Task: estimate the PBEsol result for RbK3S2 (P-4m2).
Answer: volume of the unit cell 203.3 Å³, number of formula units Z 1 and volume per atom 33.88 Å³

Task: estimate the PET-OMat-S (machine-learned potential) result for YRu2GeC (Cmcm, #63).
Answer: cell volume V 315.4 Å³, number of atoms in the cell 20 and volume per atom 15.77 Å³

Task: estimate the r2SCAN result for Rb3NbO8 (I-42m).
Answer: unit-cell volume (24 atoms) 401.5 Å³ and volume per atom 16.73 Å³

Q: What does PET-MAD-S 1.6 (machine-learned potential) give for K2CuNbSe4 (Fddd, #70)?
A: The conventional cell volume (Z = 8) is 1889 Å³.

Q: What does PET-OMAD-S (machine-learned potential) give for CuBS2 (I-42d, #122)?
A: The unit-cell volume is 220.0 Å³, the number of formula units Z is 4 and the volume per atom is 13.75 Å³.

Task: estimate the r2SCAN result for LaMg2AuIn (I4mm, #107).
Answer: volume of the conventional unit cell 249.2 Å³ and number of atoms in the cell 10

Q: What does MACE-MPA-0 (machine-learned potential) give for Pb2HgS3 (P3m1, #156)?
A: The unit cell volume is 395.9 Å³ and the number of atoms in the cell is 12.

Task: estimate the HSE06 result for LiSiON (Cc).
Answer: volume of the unit cell (Z = 4) 157.6 Å³